Q: What does r²SCAN give for nickel orthosilicate spinel?
A: The unit cell volume (Z = 8) is 520.2 Å³.

Task: estimate the HSEsol result for monoclinic Co4AgRuAl4 (No. 10) (remark: doubtful).
Answer: unit cell volume 133.2 Å³ and number of atoms in the cell 10

Q: What does r²SCAN give for trigonal HfZr2CN2 (No. 156)?
A: The unit cell volume (Z = 1) is 73.30 Å³.

Q: What does PET-OMat-S (machine-learned potential) give for orthorhombic Ga4AsSb3 (No. 25)?
A: The unit cell volume is 227.0 Å³ and the number of atoms in the cell is 8.

Q: What does r²SCAN give for orthorhombic LiSi3P3 (No. 55)?
A: The unit cell volume (Z = 4) is 614.6 Å³.

Task: estimate the r²SCAN result for L12 Pt3In (Pm-3m).
Answer: unit cell volume 64.91 Å³ and number of formula units Z 1

Task: estimate the r²SCAN result for Y3Sn2Si (C2/m).
Answer: unit cell volume 613.7 Å³ and number of atoms in the cell 24

Task: estimate the PET-OMat-S (machine-learned potential) result for Mg3ZrIr4 (Im-3m).
Answer: unit cell volume (Z = 2) 253.3 Å³ and volume per atom 15.83 Å³

Task: estimate the r²SCAN result for rhombohedral MgLaPtAu (No. 160).
Answer: unit cell volume (hexagonal axes, 12 atoms) 269.0 Å³

Q: What does PBEsol give for cubic Cs2NaScH6 (No. 225)?
A: The unit cell volume is 698.2 Å³, the number of atoms in the cell is 40 and the volume per atom is 17.45 Å³.

Q: What does r2SCAN+D3(BJ) give for monoclinic TiSn2Pt2Se10 (No. 12)?
A: The unit cell volume is 714.0 Å³ and the number of formula units Z is 2.

Task: estimate the r²SCAN result for AcCoO3 (Pm-3m).
Answer: unit cell volume (5 atoms) 61.25 Å³

Q: What does WC give for tetragonal Ca2LaSiP (No. 99)?
A: The unit cell volume is 157.1 Å³ and the number of formula units Z is 1.

Task: estimate the PBE result for tetragonal TiAlC2 (No. 123).
Answer: unit cell volume 40.24 Å³ and number of formula units Z 1

Task: estimate the r²SCAN result for SrIn2Sn2 (C2/m).
Answer: unit cell volume (Z = 2) 293.1 Å³ and volume per atom 29.31 Å³

Q: What does r²SCAN give for tetragonal Ag4Cu (No. 87)?
A: The unit cell volume (10 atoms) is 161.9 Å³.

Q: What does optB86b-vdW give for monoclinic YSbTe4 (No. 6)?
A: The unit cell volume is 378.5 Å³ and the number of formula units Z is 2.

Q: What does PET-MAD-S 1.6 (machine-learned potential) give for tetragonal Sc4In3N7 (No. 139)?
A: The unit cell volume is 332.3 Å³, the number of atoms in the cell is 28 and the volume per atom is 11.87 Å³.

Task: estimate the PBEsol result for monoclinic Al4Se3STe2 (No. 8).
Answer: unit cell volume 542.7 Å³ and number of formula units Z 2

Task: estimate the rVV10 result for SrClI (P3m1).
Answer: unit cell volume (Z = 1) 111.0 Å³ and volume per atom 37.02 Å³

Task: estimate the r²SCAN result for trigonal La3Bi2S (No. 164).
Answer: unit cell volume 197.2 Å³, number of atoms in the cell 6 and volume per atom 32.86 Å³

Q: What does r2SCAN+rVV10 give for orthorhombic RbLaCdTe3 (No. 63)?
A: The unit cell volume is 898.1 Å³ and the number of atoms in the cell is 24.

Q: What does r2SCAN+U give for NiGe2O6 (P42/mnm)?
A: The unit cell volume (Z = 2) is 163.8 Å³.

Q: What does PET-MAD-S 1.6 (machine-learned potential) give for monoclinic ZnI2O6 (No. 4)?
A: The unit cell volume is 262.4 Å³ and the number of atoms in the cell is 18.